PBEsol predicts that Sn2GeSeTe2 [P3m1] has a conventional cell volume of 166.9 Å³, a number of atoms in the cell of 6 and a volume per atom of 27.82 Å³. r²SCAN predicts that orthorhombic AlCrS4V [#74] has a conventional cell volume of 503.2 Å³ and a number of atoms in the cell of 28. r²SCAN gives Cs2TeF6 [P-3m1] a conventional cell volume of 181.5 Å³, a number of atoms in the cell of 9 and a volume per atom of 20.17 Å³. MACE-MPA-0 (machine-learned potential) predicts that rhombohedral LiNaO6Ta2 [#146] has a conventional cell volume (hexagonal axes) of 351.5 Å³, a number of formula units Z of 3 and a volume per atom of 11.72 Å³. PBE+D3 gives Mg2ZnO3 [P-3m1] a conventional cell volume of 58.44 Å³ and a number of atoms in the cell of 6. r²SCAN predicts that orthorhombic InNa3O4Rb2 [#58] has a conventional cell volume of 698.0 Å³ and a number of atoms in the cell of 40. PBEsol predicts that cubic NaTaO3 [Pm-3m] has a conventional cell volume (5 atoms) of 61.60 Å³ and a volume per atom of 12.32 Å³. optPBE-vdW gives tetragonal BrC2CsN2Ni [#139] a conventional cell volume (Z = 4) of 596.6 Å³ and a volume per atom of 21.31 Å³.